First-principles data

According to r²SCAN, As₂PdRuSr [I4̄m2, tetragonal] has an average volume per atom of 20.3 A^3/atom. At the r2SCANh level, chalcopyrite zinc silicon arsenide shows a computed E_g (direct) of 1.86 eV, a computed band gap with SOC of 1.80 eV, a ρ_calc of 4.72 g/cc and a decomposition energy (negative if stable) of -109 meV atom⁻¹. Experimentally, ZnSiAs2 (I-42d) has a smallest direct gap of 2.13 eV (300 K, A transition, electroreflectance), a band gap of 1.7 eV (chalcopyrite, 298 K) and a density of 4.72 g/cm³ (chalcopyrite, 298 K, X-ray). At the r2SCAN+U level, BaFeO₈S₂ [P1̄, triclinic] shows a conduction-band effective mass along a of 9.1 mₑ. At the r²SCAN level, ordered FeCoNiGa₀.₅Al₀.₅ [P4̄m2, tetragonal] shows a L* of 77, a color coordinate a* of 6, a yellowness (b*) of -10 and a chroma in the CIE L*a*b* colour space of 11. According to r2SCAN+rVV10 shifted to the HSE06 gap, C2H6N8O4 [P-1] has a direct absorption edge (α = 1 μm⁻¹) of 3.89 eV, a computed offset of the absorption onset above the band gap of 0.04 eV, a direct absorption edge (α = 10 μm⁻¹) of 4.75 eV, a direct-transition absorption coefficient α(589 nm) of 0.00 per μm and a photovoltaic efficiency limit of a 0.5 μm film from direct optical transitions of 0.1 %. At the PET-OMat-S (machine-learned potential) level, CsI₃K₂ [P3̄m1, trigonal] shows a B_0 of 10 GPa. According to HSE06, C₁₆H₁₆CuN₂O₁₀ [P1̄, triclinic] has a largest absolute integrated magnetization in any Cu atomic sphere of 0.77 Bohr magnetons. According to r2SCAN+SOC, HfLa₂O₂ [I4/mmm, tetragonal] has a computed E_gap of 0.00 eV. At the r2SCAN+rVV10 level, an Ag(100) (Fm3̄m)/Ba₂In₂O₅(100) (Ima2) junction (remark: this method failed a lab check: work of separation) shows an interface separation energy of 0.985 J/m^2. According to r²SCAN, Ag₅AlY₆ [Cmmm, orthorhombic] has an average net Bader charge per Y atom of 1.57 e, an average net Bader charge per Ag atom of -1.58 e and an average net Bader charge per Al atom of -1.49 e. According to r2SCAN+rVV10, CuPd(110) on CaF₂(110) (fluorite type) has a vertical distance across the interface of 2.40 Å. At the r²SCAN level, Zr3MnAl3Ge2 [P-62m] shows a paramagnetic Curie–Weiss temperature of -607 K. According to r²SCAN, BrClSr [R3̄m, rhombohedral] (with the lattice vectors of BaClBr) has a min. optical phonon freq. at Γ (imag. as negative) of 47.51 1/cm. According to r2SCAN+rVV10, C10H15Br2Cl3O [P21] has a B/G of 2.47, a compressional wave velocity of 3.08 km s⁻¹, a shear wave velocity of 1.58 km s⁻¹, an average elastic wave velocity v_m of 1.77 km s⁻¹, a Debye temp. of 233 K and a theoretical minimum κ_L of 0.68 W/m·K. At the r2SCAN shifted to the HSE06 gap + SOC level, BiLiSe₂ [R3̄m, rhombohedral] shows a refractive index extrapolated to infinite wavelength of 3.65, an electronic dielectric constant of 13.3, an index of refraction n for 589 nm light of 4.34, a Δn(λ → ∞) of 0.211, a 589 nm birefringence of 0.085 and a direct absorption edge (α = 1 μm⁻¹) of 0.99 eV. According to r2SCAN+rVV10 shifted to the HSE06 gap, C₉H₇FN₂O [P2₁2₁2₁, orthorhombic] has a refractive index extrapolated to infinite wavelength of 1.83, an electronic dielectric constant of 3.33, an index of refraction n for 589 nm light of 1.88, a Δn(λ → ∞) of 0.436, a 589 nm birefringence of 0.504 and an Abbe value of 19. According to r2SCAN+rVV10, an IrO₂(100) (P4₂/mnm)/Si₂N₂O(010) (Cmc2₁) junction (remark: this method failed a lab check: work of separation) has an interface separation energy of 2.43 J/m^2. At the HSE06 level, a nitrogen-for-oxygen substitution in CaFe2O4-type strontium yttrium oxide (Wyck. 4c, x/a = 0.29, y/b = 0.25, z/c = 0.82) (remark: further charges may be stable) shows a zero-phonon line for electron capture in charge state 0 of 3.22 eV, a lattice relaxation energy for electron capture by the 0 charge state of 1.00 eV, a mean phonon energy E_ph for capture of an electron by the 0 charge state of 52 meV, a lower bound on the electron–phonon coupling strength (Huang–Rhys S) for electron capture at defect charge 0 of 19.4, a classical NMP barrier (e⁻ capture, initial charge state 0) of 1.22 eV and an emission peak energy for radiative electron capture in charge state 0 of 2.22 eV. According to r²SCAN, GeMnTm(101̄0) [P6̄2m, hexagonal] (terminated by Mn over GeMnTm) has an electron work function of 3.65 eV. According to r2SCAN+U shifted to the HSE06 gap, Co₃V₂O₈ (cobalt orthovanadate) [Cmc2₁, orthorhombic] has a refractive index extrapolated to infinite wavelength of 2.26, an electronic dielectric constant of 5.13, an index of refraction n for 589 nm light of 2.38, a Δn(λ → ∞) of 0.021, a 589 nm birefringence of 0.019 and an Abbe value of 14. According to r²SCAN, CeRuSi₃ [I4mm, tetragonal] has an average net Bader charge per Ce atom of 1.52 e, an average net Bader charge per Ru atom of -1.48 e and an average net Bader charge per Si atom of -0.01 e. According to r²SCAN, Ba2RuCuGa6 [R-3m] has a product of resistivity and electron mean free path along the least favourable axis of 37.0 ×10⁻¹⁶ Ω m². At the r²SCAN level, ScNb₂MoC₃H [P3m1, trigonal] shows an E_f of -0.48 eV/atom. According to r2SCAN+U, NiCo(TeO3)2 [C2] has an average volume per atom of 14.3 A^3/atom.